According to DFT (r2SCAN), Co$_{5}$Ga$_{2}$As (Pbam) has a net magnetic moment of 0.00 μB/formula unit.
At the r2SCAN+D3 level, perovskite rubidium manganese fluoride (remark: in its own antiferromagnetic order) shows a net magnetic moment of 0.00 μB/formula unit.